First-principles data

We ran PBE on ZrW3N4 (space group Pm-3m) and found that its cell volume V (8 atoms) is 86.29 Å³.
We ran r2SCAN on full-Heusler Mn2VSi and found that its cell volume V is 178.4 Å³ and its number of formula units Z is 4.
We ran rVV10 on Mn2SbPSe6 (space group R3) and found that its cell volume V (hexagonal axes) is 728.5 Å³ and its number of formula units Z is 3.
We ran optB88-vdW on RuSi2 (space group Fm-3m) and found that its cell volume V (Z = 4) is 186.5 Å³.
We ran AM05 on PbMg2ZnTe4 (space group Pmm2) and found that its cell volume V (8 atoms) is 280.6 Å³.
We ran r2SCAN on HfZr2SiO8 (space group Pm) and found that its cell volume V is 137.8 Å³ and its number of atoms in the cell is 12.
When Co9Ga8Sn2 (space group P4/mmm) is calculated with r2SCAN, the cell volume V (19 atoms) is 243.2 Å³.
When Ti2ZnAl (space group I4/mmm) is calculated with HSE12, the cell volume V is 125.3 Å³ and the number of formula units Z is 2.
When Pb7Sn8NbTe16 (space group Cm) is calculated with r2SCAN+rVV10, the cell volume V is 2077 Å³ and the number of formula units Z is 2.
We ran r2SCAN on NbRuPt (space group Cmcm) and found that its cell volume V (Z = 4) is 186.1 Å³.
We ran r2SCAN+rVV10 on potassium metastannate (space group Pnma) and found that its cell volume V (24 atoms) is 411.1 Å³ and its volume per atom is 17.13 Å³.
When CuTa2Sb3 (space group P-4m2) is calculated with PBEsol, the cell volume V is 115.4 Å³ and the number of formula units Z is 1.